Calculated properties

| crystal | symmetry | case | expt. | theory | remark | result |
|---|---|---|---|---|---|---|
| triclinic CsMo4O28P7 | P-1 | - | - | r²SCAN+U | - | electrons per atom (filled shells, O 2p) 4.9; band centre from the valence band top (filled shells, O 2p) -3.99 eV |
| In2Te3 | Cc | - | - | r²SCAN+rVV10 | without LO-TO splitting | top optical phonon 191 cm⁻¹ |
| tetragonal SnHf8 | I4/mmm | - | - | HISS | - | density of states within about 0.2 eV of the Fermi level 0.565 states/eV per atom |
| monoclinic SrKN4 | C2/m | - | - | r²SCAN+rVV10 | - | bulk modulus 44 GPa |
| cubic beryllia | Pm-3n | pressure: 15 GPa | BeO (bromellite, P63mc) at ambient pressure: highest zone-centre phonon = 1097 cm⁻¹ (Raman) | PET-OMat-S (machine-learned potential) | without LO-TO splitting | top optical phonon 1104 cm⁻¹ |
| MnCr2Se4 | C2/m | - | - | r²SCAN | - | largest spin moment within a sphere 4.30 μB |
| tetragonal Co2YGe2 | I4/mmm | (001) biaxial strain, ε = -3% | - | HSE06 | - | lowest optical phonon at the zone centre (negative if imaginary) 154.2 cm⁻¹ |
| hexagonal AlNaAsH | P6_3mc | -1% [11-20] uniaxial strain | - | PBEsol | - | energy relative to the unstrained cell 0.499 meV/atom; uniaxial stress, positive in tension -0.870 GPa |